DFT results

compound, symmetry, system, theory, remark, result
Co4FeMn, P6/mmm, -, DFT-r2SCAN, -, enthalpy of formation 0.11 eV atom⁻¹
O13S2Sc2Te2, P-1, -, DFT-r2SCAN, -, Sc 3d PDOS per atom integrated over occupied states 1.1; occupied Sc 3d band centre relative to the VBM -3.45 eV; Te 5s PDOS per atom integrated over occupied states 1.4; occupied Te 5s band centre relative to the VBM -7.66 eV; Te 5p PDOS per atom integrated over occupied states 1.9; occupied Te 5p band centre relative to the VBM -3.84 eV
SeSr3Te2, C2/m, "Se-site S, 1 in every 5 substituted", WC, doubtful: it includes the strain energy of another functional's geometry, substitution energy E_sub -0.11 eV
orthorhombic GaLaO3, Pnma, "O vacancy, 8d: 0.23, 0.54, 0.73", DFT-HSE06, further charges may be stable, trap level Et − Ev (2+/1+) 3.30 eV; trap depth Ec − Et (2+/1+) 2.12 eV; trap level Et − Ev (1+/0) 3.41 eV; donor ionization energy (1+/0) 2.01 eV; trap level Et − Ev (0/2-) 5.18 eV; trap depth Ec − Et (0/2-) 0.24 eV